DFT results

When VRuIrGa [F-43m, No. 216] is calculated with r²SCAN, the lowest optical phonon at the zone centre (negative if imaginary) is 192.5 cm⁻¹.
When GaBrCl2 [P1] is calculated with HSE06+D3, the lowest optical phonon at the zone centre (negative if imaginary) is 74.52 cm⁻¹.
We ran HSE on Li$_2$CdSiSe$_3$Te [Cm, No. 8] and found that its lowest optical phonon at the zone centre (negative if imaginary) is 51.60 cm⁻¹.
We ran r²SCAN on KTlI$_2$ [R3m, No. 160] (+4.5% [11-20] uniaxial strain, lateral dimensions fixed) and found that its lowest optical phonon at the zone centre (negative if imaginary) is 33.30 cm⁻¹, its mean electronic relative permittivity is 3.550 and its long-wavelength refractive index (mean over directions) is 1.884.
We ran r²SCAN on zircon LuVO$_4$ (+2.4% [001] uniaxial strain, lateral dimensions fixed) and found that its lowest optical phonon at the zone centre (negative if imaginary) is 98.33 cm⁻¹, its mean electronic relative permittivity is 4.119, its long-wavelength refractive index (mean over directions) is 2.030 and its birefringence (extraordinary less ordinary index) is 0.179.
When Zr$_2$TiAu [P4/mmm, No. 123] (+1.6% (100) biaxial strain, out-of-plane dimension fixed) is calculated with PET-OMat-S (machine-learned potential), the lowest optical phonon at the zone centre (negative if imaginary) is 79.61 cm⁻¹.
We ran PET-OMat-S (machine-learned potential) on Fe3GaAl2 [P4/mmm] (-1.2% biaxial strain in the (001) plane) and found that its lowest optical phonon at the zone centre (negative if imaginary) is 146.0 cm⁻¹.
We ran GGA-PBEsol on ordered BaZn$_2$AlSi$_{0.5}$Ge$_{0.5}$ [Amm2, No. 38] (-2.25% uniaxial deformation along [001]) and found that its lowest optical phonon at the zone centre (negative if imaginary) is 50.24 cm⁻¹.
When ordered Hf$_{0.5}$Zr$_{0.5}$WGe [I4mm, No. 107] is calculated with PET-OMAD-S (machine-learned potential), the lowest optical phonon at the zone centre (negative if imaginary) is 87.14 cm⁻¹.
We ran SevenNet-l3i5 (machine-learned potential) on Pt$_2$AgCu$_3$Al$_2$ [R3m, No. 160] and found that its lowest optical phonon at the zone centre (negative if imaginary) is 44.39 cm⁻¹.
When LaPd$_2$In [R-3m, No. 166] is calculated with HSE, the lowest optical phonon at the zone centre (negative if imaginary) is 75.75 cm⁻¹.
When LiYSe$_2$ [I4$_1$/amd, No. 141] is calculated with r²SCAN, the lowest optical phonon at the zone centre (negative if imaginary) is 79.20 cm⁻¹.